- CaNbF6 (P-1): r2SCAN field gradient Vzz (Ca) 0.198 ×10²¹ V/m², field gradient's asymmetry (Ca) 0.04, quadrupole coupling size (Ca) 0.195 MHz, highest NQR line (Ca) 0.042 MHz, field gradient Vzz (Nb) -13.7 ×10²¹ V/m², field gradient's asymmetry (Nb) 0.02
- Zn$_4$V$_2$O$_9$ (#4), vanadium on the Zn site, 2a position with (x, y, z) = (0.28, 0.7, 0.39): DD-RSH-CAM transition level above valence band (+2/+1) 2.70 eV, transition level below conduction band (+2/+1) 2.95 eV
- MgCdSn$_2$As$_4$ (#82), 600 K: r2SCAN+rVV10 lattice thermal conductivity 3.3 W/(m K), isotopically pure lattice thermal conductivity 3.3 W/(m K), lattice thermal conductivity in 100 nm grains 1.8 W/(m K), lattice thermal diffusivity 2.2 mm²/s, isochoric heat capacity 1.48 MJ/(m³ K), heat capacity weighted anharmonic linewidth percent of frequency 2.5
- CsBeAuS2 (Cmme): r2SCAN+rVV10 hole mass (along a) 0.10 m_e, hole mass (along c) 0.86 m_e, hole mass (along b) 50 m_e
- WCo$_3$Al$_2$ (#123): MACE-MPA-0 (machine-learned potential) volume 12.0 Å³ per atom
- Pu$_3$PbH (#221): r2SCAN electrons per atom (filled shells, Pb 6p) 2.5, band centre from the Fermi level (filled shells, Pb 6p) -2.11 eV, electrons per atom (filled shells, H 1s) 0.9, band centre from the Fermi level (filled shells, H 1s) -5.56 eV
- SrGaNpO$_6$ (#163): r2SCAN electron density of states mass 21 m_e, effective density of conduction states at 300 K 2.4e+21 per cm³, distance to the next conduction band 0.00 eV, hole mass 6.9 m_e, hole density of states mass 6.8 m_e, effective density of valence states at 300 K 4.4e+20 per cm³
- In$_2$S$_2$BrI (#25): PET-OMat-S+D3(BJ) (machine-learned potential) shear modulus (Hill average) 16.45 GPa, Young's modulus (Hill average) 40.61 GPa, Poisson's ratio (Hill average) 0.234
- La6Ge2AsTe3 (C2/m): r2SCAN+rVV10 states at the Fermi level 0.23 per eV per atom
- boron carbide (#8), Al-on-C substitution (Al$_{\mathrm{C}}$), under growth conditions most conducive to the defect, on the 2a site at (0.82, 0, 0.7): r2SCAN with HSE06 band edges formation energy with Fermi level in mid gap 2.33 eV
- Ag$_2$Al$_2$TeS$_3$ (#5), electron carriers: r2SCAN+SOC Seebeck coefficient at 600 K (doping 1e+18 per cm³) -398 μV/K, Seebeck coefficient at 600 K (doping 1e+19 per cm³) -209 μV/K, Seebeck coefficient at 600 K (doping 1e+20 per cm³) -70 μV/K
- Ca$_8$PtAg$_2$ (#12): r2SCAN nearest neighbours (Ca–Pt) 3.01 Å, nearest neighbours (Ca–Ag) 3.07 Å